Simulation summary

[DFT-PBEsol] MgO3V (space group Cmcm): unit-cell volume (Z = 4) = 277.1 Å³, volume per atom = 13.86 Å³
[DFT-PBEsol] IrNbNiZn (space group I-4m2): unit-cell volume (Z = 2) = 109.6 Å³, volume per atom = 13.70 Å³
[DFT-r2SCAN] Y4Zn2Bi3 (space group P63/mmc): unit-cell volume = 498.2 Å³, number of atoms in the cell = 18
[PET-OMat-S (machine-learned potential)] O4SiSn (space group P-6m2): unit-cell volume = 273.1 Å³, number of formula units Z = 2
[DFT-r2SCAN] N22Sc11Ti13 (space group C2/m): unit-cell volume = 988.1 Å³, number of formula units Z = 2
[MACE-MPA-0 (machine-learned potential)] B8CrV3 (space group P6/mmm): unit-cell volume (12 atoms) = 92.73 Å³, volume per atom = 7.728 Å³
[DFT-PBEsol] LaSeO3F (space group P-1): unit-cell volume (Z = 2) = 229.4 Å³
[r2SCAN+rVV10] Rb2PtI6 (space group Fm-3m): unit-cell volume (36 atoms) = 1397 Å³